Within vdW-DF3-opt1, Ca2SSe2Sr (Immm) is found to have a frequency of the lowest Γ-point optical mode (negative values denote imaginary frequencies) of 107.5 cm⁻¹.
AgSn2 (Fm-3m) (-0.8% biaxial strain in the (111) plane) was studied in DFT-HSE06, where its frequency of the lowest Γ-point optical mode (negative values denote imaginary frequencies) equals 79.65 cm⁻¹.
InGaI6 (C2) was studied in PET-MAD-S 1.6+D3(BJ) (machine-learned potential), where its frequency of the lowest Γ-point optical mode (negative values denote imaginary frequencies) equals 44.76 cm⁻¹.
SrInBi (P3m1) was studied in DFT-r2SCAN, where its frequency of the lowest Γ-point optical mode (negative values denote imaginary frequencies) equals 89.27 cm⁻¹, its orientation-averaged phonon thermal conductivity at room temperature equals 2.544 W m⁻¹ K⁻¹, its phonon thermal conductivity κ_ph in the plane normal to c at room temperature equals 2.701 W m⁻¹ K⁻¹, its lattice thermal conductivity parallel to c (300 K) equals 2.232 W m⁻¹ K⁻¹ and its average lattice thermal conductivity of the isotopically pure crystal at room temperature equals 2.546 W m⁻¹ K⁻¹.
Pb3S2Se4Sn3 (P-3m1) (ε_[1-100] = +1.5%, uniaxial) was studied in DFT-r2SCAN, where its frequency of the lowest Γ-point optical mode (negative values denote imaginary frequencies) equals -53.52 cm⁻¹.
Within DFT-r2SCAN, potassium metaarsenate (R-3) is found to have a frequency of the lowest Γ-point optical mode (negative values denote imaginary frequencies) of 143.8 cm⁻¹, an orientation-averaged phonon thermal conductivity at room temperature of 7.235 W m⁻¹ K⁻¹, a phonon thermal conductivity κ_ph in the plane normal to c at room temperature of 9.215 W m⁻¹ K⁻¹, a lattice thermal conductivity parallel to c (300 K) of 3.274 W m⁻¹ K⁻¹ and an average lattice thermal conductivity of the isotopically pure crystal at room temperature of 7.256 W m⁻¹ K⁻¹.
F6HfZn (R-3) was studied in r2SCAN+D3(BJ), where its frequency of the lowest Γ-point optical mode (negative values denote imaginary frequencies) equals 112.0 cm⁻¹, its ε_∞ (isotropic average) equals 2.260, its orientationally averaged refractive index in the long-wavelength limit equals 1.504 and its birefringence (n_e − n_o) equals 0.013.
Within DFT-PBEsol, CuNiPdPt (F-43m) is found to have a frequency of the lowest Γ-point optical mode (negative values denote imaginary frequencies) of 139.0 cm⁻¹.
Ca2SeTe (P-6m2) was studied in vdW-DF3-opt2, where its frequency of the lowest Γ-point optical mode (negative values denote imaginary frequencies) equals 66.01 cm⁻¹.
BaCaClP (R3m) was studied in DFT-r2SCAN, where its frequency of the lowest Γ-point optical mode (negative values denote imaginary frequencies) equals 88.67 cm⁻¹, its orientation-averaged phonon thermal conductivity at room temperature equals 1.323 W m⁻¹ K⁻¹, its phonon thermal conductivity κ_ph in the plane normal to c at room temperature equals 1.585 W m⁻¹ K⁻¹, its lattice thermal conductivity parallel to c (300 K) equals 0.799 W m⁻¹ K⁻¹ and its average lattice thermal conductivity of the isotopically pure crystal at room temperature equals 1.328 W m⁻¹ K⁻¹.
Within MACE-MPA-0 (machine-learned potential), AgCuZnGeTe4 (I-4) (-0.75% biaxial strain in the (001) plane) is found to have a frequency of the lowest Γ-point optical mode (negative values denote imaginary frequencies) of 37.95 cm⁻¹.
Within DFT-r2SCAN, Ga2PoS4 (I4/m) (+3.6% (001) biaxial strain) is found to have a frequency of the lowest Γ-point optical mode (negative values denote imaginary frequencies) of 87.75 cm⁻¹, an ε_∞ (isotropic average) of 6.208, an orientationally averaged refractive index in the long-wavelength limit of 2.492 and a birefringence (n_e − n_o) of -0.394.